compound  space group  system  method  volume that one added B atom takes up [Å³]  change of the cell's net moment with one B atom added [μB]
Ba4AlSi3  Pmm2  B in an interstitial position  DFT-r2SCAN  25.4  0.37